According to PET-OMAD-S (machine-learned potential), VGeP (I4mm, no. 107) has an elastic stiffness coefficient c44 of 132.4 GPa, a VRH Poisson's ratio of 0.158, a longitudinal sound speed in the polycrystalline material of 7.119 km/s, a v_t (polycrystal) of 4.538 km/s and a Debye temperature derived from elastic moduli of 629.5 K.

At the PET-MAD-S 1.6 (machine-learned potential) level, AgZn2AlSe4 (I-42m, no. 121) shows an elastic stiffness coefficient c44 of 31.19 GPa, a VRH Poisson's ratio of 0.326, a longitudinal sound speed in the polycrystalline material of 4.161 km/s, a v_t (polycrystal) of 2.113 km/s and a Debye temperature derived from elastic moduli of 245.6 K.